DFT results

monoclinic PuBr2Cl5 (C2/m) / r2SCAN+rVV10 / m_e* (DOS) 15 m_e / effective density of states at the conduction band edge at 300 K 1.4e+21 cm^-3 / energy difference from the first conduction band to the next with the same spin 0.02 eV / valence-band hole effective mass 3.9 m_e / valence band DOS mass 10 m_e / 300 K effective density of valence-band states N_V 8.2e+20 cm^-3